Computed values

Zn2SnGeN4 (Pmn2_1, #31) was studied in r2SCAN + spin-orbit coupling (remark: The undoped crystal's own electrons and holes change the coefficient by 10 μV/K or more up to 10¹⁸ per cm³ at 900 K, and the second set's often at heavier doping and lower temperature too. Those values hang on the gap, and on giving electrons and holes the same relaxation time. r2SCAN usually makes a gap too narrow. HSE06 gives these bands a gap of 1.94 eV), where its intrinsic σ/τ along the a axis at 600 K equals 0.00026 ×10¹⁸ per Ω m s, its intrinsic σ/τ along the a axis at 900 K equals 0.013 ×10¹⁸ per Ω m s, its undoped electrical conductivity over relaxation time along the b axis at 600 K equals 0.00019 ×10¹⁸ per Ω m s, its undoped electrical conductivity over relaxation time along the b axis at 900 K equals 0.010 ×10¹⁸ per Ω m s, its σcc/τ at zero doping and T = 600 K equals 0.00021 ×10¹⁸ per Ω m s and its σcc/τ at zero doping and T = 900 K equals 0.011 ×10¹⁸ per Ω m s.

Within r2SCAN + spin-orbit coupling, 6-MnP4 (P-1) (remark: The undoped crystal's own electrons and holes change the coefficient by 10 μV/K or more up to 10¹⁸ per cm³ at 600 K and up to 10¹⁹ at 900 K, and the second set's often at heavier doping and lower temperature too. Those values hang on the gap, and on giving electrons and holes the same relaxation time. r2SCAN usually makes a gap too narrow) is found to have an undoped conductivity σ divided by scattering time τ at 600 K of 0.0092 ×10¹⁸ per Ω m s and an undoped conductivity σ divided by scattering time τ at 900 K of 0.14 ×10¹⁸ per Ω m s.

RbBiS2 (R-3m, #166) was studied in r2SCAN + spin-orbit coupling (remark: The undoped crystal's own electrons and holes change the coefficient by 10 μV/K or more up to 10¹⁸ per cm³ at 900 K, and the second set's often at heavier doping and lower temperature too. Those values hang on the gap, and on giving electrons and holes the same relaxation time. r2SCAN usually makes a gap too narrow. HSE06 gives these bands a gap of 1.49 eV), where its undoped conductivity σ divided by scattering time τ at 900 K equals 0.015 ×10¹⁸ per Ω m s.

SrAg2GeS4 (I222) was studied in HSE06 + spin-orbit coupling, where its undoped conductivity σ divided by scattering time τ at 900 K equals 0.00052 ×10¹⁸ per Ω m s.

Within HSE06 + spin-orbit coupling, rocksalt scandium monophosphide (Fm-3m, #225) is found to have an undoped conductivity σ divided by scattering time τ at 300 K of 130 ×10¹⁸ per Ω m s, an undoped conductivity σ divided by scattering time τ at 600 K of 130 ×10¹⁸ per Ω m s and an undoped conductivity σ divided by scattering time τ at 900 K of 130 ×10¹⁸ per Ω m s.

Cs2PdI2Cl4 (I4/mmm) was studied in r2SCAN + spin-orbit coupling (remark: The undoped crystal's own electrons and holes change the coefficient by 10 μV/K or more up to 10¹⁸ per cm³ at 600 K and up to 10¹⁹ at 900 K, and the second set's often at heavier doping and lower temperature too. Those values, of which some even have their sign reversed, hang on the gap, and on giving electrons and holes the same relaxation time. r2SCAN usually makes a gap too narrow. HSE06 gives these bands a gap of 1.30 eV), where its intrinsic σ/τ along the a axis at 600 K equals 0.0026 ×10¹⁸ per Ω m s, its intrinsic σ/τ along the a axis at 900 K equals 0.036 ×10¹⁸ per Ω m s, its σcc/τ at zero doping and T = 600 K equals 0.055 ×10¹⁸ per Ω m s and its σcc/τ at zero doping and T = 900 K equals 1.0 ×10¹⁸ per Ω m s.

Within r2SCAN + spin-orbit coupling, BiCuSCl2 (Cmcm, #63) (remark: The undoped crystal's own electrons and holes change the coefficient by 10 μV/K or more up to 10¹⁹ per cm³ at 600 K and up to 10²⁰ at 900 K, and the second set's often at heavier doping and lower temperature too. Those values, of which some even have their sign reversed, hang on the gap, and on giving electrons and holes the same relaxation time. r2SCAN usually makes a gap too narrow. HSE06 gives these bands a gap of 1.26 eV) is found to have a σcc/τ at zero doping and T = 300 K of 0.00066 ×10¹⁸ per Ω m s, a σcc/τ at zero doping and T = 600 K of 0.14 ×10¹⁸ per Ω m s and a σcc/τ at zero doping and T = 900 K of 0.96 ×10¹⁸ per Ω m s.

Within r2SCAN + spin-orbit coupling, GaS2 (P-1, #2) (remark: The undoped crystal's own electrons and holes change the coefficient by 10 μV/K or more up to 10¹⁸ per cm³ at 900 K, and the second set's often at heavier doping and lower temperature too. Those values hang on the gap, and on giving electrons and holes the same relaxation time. r2SCAN usually makes a gap too narrow. HSE06 gives these bands a gap of 2.16 eV) is found to have an intrinsic electrical conductivity in the most conductive direction divided by the relaxation time at 900 K of 0.0059 ×10¹⁸ per Ω m s, an undoped electrical conductivity over relaxation time along the second principal axis at 900 K of 0.0011 ×10¹⁸ per Ω m s and an undoped electrical conductivity over relaxation time along the third principal axis at 900 K of 0.00054 ×10¹⁸ per Ω m s.